DFT results

r²SCAN+rVV10, harmonic run on rhombohedral Pt3Te8 [#148] finished: root-mean-square displacement of Te along one axis at 298 K by r2SCAN with dispersion forces = 0.0934 Å